Calculated properties

At the DFT-HSE06 level, Mg1 S2 Sc1 [#166] shows an electronic density of states near the Fermi level (within about 0.4 eV) of 0.342 states/eV per atom.